formula  symmetry  case  theory  remark  result
Y3Au3Bi4  I-43d  Fe on Y's site  r2SCAN+rVV10 with HSE06 band edges  -  number of unpaired electrons in the 0 charge state 5; number of unpaired electrons in the -1 charge state 4; number of unpaired electrons in the -2 charge state 3
rhenium triboride  R3̄m, #166  ε_biax = +1.5% in the (0001) plane  r²SCAN  -  unit-cell parameter a 5.254 angstrom; cell parameter along the c axis 9.295 angstrom; ρ 9.804 g/cm³; mean nearest-neighbour distance 1.852 angstrom; smallest first-neighbour distance of boron 1.724 angstrom; longest B bond length in the first coordination shell 1.805 angstrom
WSn₃O₆  C2/c, #15  -  r2SCAN and r2SCAN+rVV10  -  optical permittivity ε_opt 5.68; ε_ion 22.3; refractive index n 2.38; double refraction 0.147; reflectance R (hν < Eg) 0.167; optical polarizability 23.6 Å³ per formula unit
NiSrF₆  R3̄m, #166  at a pressure of 8 GPa  PET-OMAD-S (machine-learned potential)  -  frequency of the lowest Γ-point optical mode (negative values denote imaginary frequencies) -73.89 1/cm
cubic perovskite strontium manganite  -  -  r2SCAN+U  -  Pugh ratio (K/G) 1.47; longitudinal wave speed cL 7.90 km/s; sound velocity vT (shear mode) 4.72 km/s; average sound velocity 5.22 km/s; Debye temperature 700 K; minimum lattice thermal conductivity κ_min 2.0 W/(m K)
CoFeSe2  P-4m2  -  r2SCAN+rVV10  -  me* 6.50 m_0
Pnma BaCu₂Se₂(101)/R3̄m GeSb₂Te₄(0001) heterostructure  -  -  r2SCAN+rVV10 with HSE06 band edges  -  valence band offset Ev(BaCu₂Se₂) − Ev(GeSb₂Te₄) -0.121 eV; conduction band offset Ec(BaCu₂Se₂) − Ec(GeSb₂Te₄) 1.34 eV
GaN  -  Mg migration by the vacancy mechanism, wurtzite, on Ga's site, paired with a vacancy of Ga, charge -4  CCSD(T) embedded in RPA+  The guest and the vacancy have formal charges of one sign, so they may repel, and be kept together only by the definition; this method missed its lab check  diffusion barrier in the (0 0 1) plane 2.30 eV
PdHfGe  F4̄3m, #216  -  PET-OMat-S (machine-learned potential)  without LO-TO splitting  maximum zone-center phonon frequency (no LO-TO splitting) 196 1/cm
Ti₂CaF₁₀  C2, #5  (102̄) surface plane, F-terminated, with F and CaTi₂F₆ beneath  r²SCAN  -  E_surf 0.18 J m-2
Mn₂YSi  R3m, #160  -  r²SCAN  -  orbital-resolved DOS at EF for Y 4d (eV⁻¹ per Y atom) 0.37; orbital-resolved DOS at EF for Mn 3d (eV⁻¹ per Mn atom) 0.54; orbital-resolved DOS at EF for Si 3p (eV⁻¹ per Si atom) 0.096
Pt₆Zr₂B  Fm3̄m, #225  -  r2SCAN+SOC  -  near-Fermi-level density of states (DOS, window half-width ≈ 0.2 eV) 0.985 states/eV per atom